First-principles data

* NiAs2 (C2/c): r2SCAN+rVV10 (remark: without LO-TO splitting) top optical phonon 322 cm⁻¹
* CdCN2 (R-3m): r2SCAN+rVV10 (remark: without LO-TO splitting) top optical phonon 2045 cm⁻¹
* Al2TeS4 (C2/m): r2SCAN+rVV10 (remark: without LO-TO splitting) top optical phonon 542 cm⁻¹
* ordered Sc0.5In0.5N (R-3m): PET-OMat-S (machine-learned potential) (remark: without LO-TO splitting) top optical phonon 600 cm⁻¹